| compound | symmetry | system | functional | result |
|---|---|---|---|---|
| orthorhombic ThVO3 | #62 | - | r²SCAN+U | ΔEf -3.34 eV atom⁻¹ |
| I4/mcm CuAl2(101) on Pnma CuSbS2(001) | - | - | r²SCAN+rVV10 | shortest nearest-neighbor distance across the interface 2.28 angstrom; dipole-induced potential shift at the interface 0.102 eV |
| trigonal KScMnCl6 | #149 | - | HSE | net magnetization 0.56 Bohr magnetons per atom |
| double perovskite LiNd2OsO6 | - | at a temperature of 600 K | r²SCAN | lattice thermal conductivity (kL) 2.0 W m⁻¹ K⁻¹; isotope-pure lattice thermal conductivity (LTC) 2.0 W m⁻¹ K⁻¹; lattice thermal conductivity including grain-boundary scattering (100 nm grains) 1.7 W m⁻¹ K⁻¹; lattice thermal diffusivity αL 0.63 mm²/s; CV per unit volume 3.20 MJ/(m³ K); heat-capacity-weighted anharmonic linewidth-to-frequency ratio in percent 7.8 |
| hexagonal thallium(I) orthovanadate | #173 | - | r²SCAN+rVV10 | density 7.81 g/cm^3; energy relative to competing phases -33 meV/atom; cohesive energy 4.61 eV atom⁻¹ |
| Ti3Nb2MoB4 | Amm2 | - | r²SCAN | imaginary part of the interband dielectric function at 3 eV 16; imaginary part of the interband dielectric function at 5 eV 12 |
| monoclinic Li2RhCl6 | #14 | - | r²SCAN shifted to the HSE06 gap | long-wavelength refractive index 2.31; electronic contribution to the dielectric constant 5.36; index of refraction n for 589 nm light 2.27; long-wavelength birefringence 0.213; birefringence Δn at 589 nm 0.599; optical absorption edge at 1 μm⁻¹ (direct transitions only) 1.49 eV |
| Li4Ga3Si3O12Cl sodalite | - | - | r²SCAN | elastic stiffness C11 87.6 GPa; elastic stiffness C12 44.1 GPa; elastic stiffness C44 40.4 GPa |
| monoclinic C5FeSe5 | #15 | (100) biaxial strain, ε = -1% | r²SCAN+rVV10 | unit cell dimension a 13.65 angstrom; lattice constant b 7.605 angstrom; c-axis lattice parameter 11.24 angstrom; density 3.161 g/cm^3; average nearest-neighbour interatomic distance 1.692 angstrom; distance from carbon to the closest atom in its first coordination shell 1.681 angstrom |
| C10H10O7 | P-1 | - | r²SCAN+rVV10 shifted to the HSE06 gap | long-wavelength refractive index 1.71; electronic contribution to the dielectric constant 2.93; index of refraction n for 589 nm light 1.75; long-wavelength birefringence 0.371; birefringence Δn at 589 nm 0.413; V-number 24 |
| cubic NbCo2Ir | #225 | - | PET-OMat-S (machine-learned potential) | elastic constant C11 118.4 GPa; elastic constant C12 243.1 GPa; elastic constant C44 95.59 GPa |
| CsBePO4 | Pnma | - | r²SCAN | electron band mass 0.50 mₑ |